Simulation summary

At the r²SCAN with spin–orbit coupling level, chalcopyrite BeSnAs2 (remark: The undoped crystal's own electrons and holes change the coefficient by 10 μV/K or more up to 10¹⁸ per cm³ at 900 K, and the second set's often at heavier doping and lower temperature too. Those values hang on the gap, and on giving electrons and holes the same relaxation time. r2SCAN usually makes a gap too narrow. HSE06 gives these bands a gap of 1.22 eV) shows an intrinsic carrier concentration ni at T = 600 K of 6.4e+15 per cm³ and an intrinsic carrier concentration ni at T = 900 K of 2.6e+17 per cm³.
At the r²SCAN with spin–orbit coupling level, cubic Laves phase Au2Bi (remark: The undoped crystal's own electrons and holes change the coefficient by 10 μV/K or more up to 10²¹ per cm³ at 300 K, up to 10²¹ at 600 K and up to 10²¹ at 900 K, and the second set's often at heavier doping and lower temperature too. Those values, of which some even have their sign reversed, hang on the overlap, and on giving electrons and holes the same relaxation time. r2SCAN can close a real gap) shows an intrinsic carrier concentration ni at T = 300 K of 1.7e+21 per cm³, an intrinsic carrier concentration ni at T = 600 K of 1.7e+21 per cm³ and an intrinsic carrier concentration ni at T = 900 K of 1.8e+21 per cm³.
At the r²SCAN with spin–orbit coupling level, tetragonal BeCdSn2As4 [I-4] (remark: The undoped crystal's own electrons and holes change the coefficient by 10 μV/K or more up to 10¹⁸ per cm³ at 600 K and up to 10¹⁹ at 900 K, and the second set's often at heavier doping and lower temperature too. Those values, of which some even have their sign reversed, hang on the gap, and on giving electrons and holes the same relaxation time. r2SCAN usually makes a gap too narrow. HSE06 gives these bands a gap of 0.77 eV) shows an intrinsic carrier concentration ni at T = 300 K of 4.1e+14 per cm³, an intrinsic carrier concentration ni at T = 600 K of 1.2e+17 per cm³ and an intrinsic carrier concentration ni at T = 900 K of 1.5e+18 per cm³.
At the HSE06 with spin–orbit coupling level, monoclinic Ag2In2TeS3 [C2] shows an intrinsic carrier concentration ni at T = 900 K of 1.1e+16 per cm³.
According to r²SCAN with spin–orbit coupling, rhombohedral Sb2SiTe4 [R-3m] (remark: The undoped crystal's own electrons and holes change the coefficient by 10 μV/K or more up to 10¹⁸ per cm³ at 300 K, up to 10¹⁹ at 600 K and up to 10²⁰ at 900 K, and the second set's often at heavier doping and lower temperature too. Those values hang on the gap, and on giving electrons and holes the same relaxation time. r2SCAN usually makes a gap too narrow. HSE06 gives these bands a gap of 0.13 eV) has an intrinsic carrier concentration ni at T = 300 K of 1.1e+18 per cm³, an intrinsic carrier concentration ni at T = 600 K of 1.3e+19 per cm³ and an intrinsic carrier concentration ni at T = 900 K of 4.6e+19 per cm³.
At the r²SCAN with spin–orbit coupling level, tetragonal CuHg2AlSe4 [I-4] (remark: The undoped crystal's own electrons and holes change the coefficient by 10 μV/K or more up to 10¹⁸ per cm³ at 300 K, up to 10¹⁹ at 600 K and up to 10²⁰ at 900 K, and the second set's often at heavier doping and lower temperature too. Those values, of which some even have their sign reversed, hang on the gap, and on giving electrons and holes the same relaxation time. r2SCAN usually makes a gap too narrow. HSE06 gives these bands a gap of 0.82 eV) shows an intrinsic carrier concentration ni at T = 300 K of 1.5e+17 per cm³, an intrinsic carrier concentration ni at T = 600 K of 2e+18 per cm³ and an intrinsic carrier concentration ni at T = 900 K of 7.5e+18 per cm³.
At the r²SCAN with spin–orbit coupling level, monoclinic Cu2TeSe3 [Cc] (remark: The undoped crystal's own electrons and holes change the coefficient by 10 μV/K or more up to 10¹⁹ per cm³ at 600 K and up to 10²⁰ at 900 K, and the second set's often at heavier doping and lower temperature too. Those values hang on the gap, and on giving electrons and holes the same relaxation time. r2SCAN usually makes a gap too narrow. HSE06 gives these bands a gap of 0.97 eV) shows an intrinsic carrier concentration ni at T = 300 K of 6.4e+15 per cm³, an intrinsic carrier concentration ni at T = 600 K of 1.7e+18 per cm³ and an intrinsic carrier concentration ni at T = 900 K of 1.8e+19 per cm³.
According to r²SCAN with spin–orbit coupling, trigonal ZrCu2P2 [P-3m1] (remark: The undoped crystal's own electrons and holes change the coefficient by 10 μV/K or more up to 10²¹ per cm³ at 300 K, up to 10²¹ at 600 K and up to 10²¹ at 900 K, and the second set's often at heavier doping and lower temperature too. Those values, of which some even have their sign reversed, hang on the overlap, and on giving electrons and holes the same relaxation time. r2SCAN can close a real gap. HSE06 gives these bands no gap) has an intrinsic carrier concentration ni at T = 300 K of 6.9e+20 per cm³, an intrinsic carrier concentration ni at T = 600 K of 7.3e+20 per cm³ and an intrinsic carrier concentration ni at T = 900 K of 7.9e+20 per cm³.